{"formula": "double perovskite Ca2FeWO6", "sg": "P21/c", "case": "neutral Ca vacancy, Ca-rich", "xc": "r2SCAN+U", "net magnetic moment change Δμ [μ_B]": 2}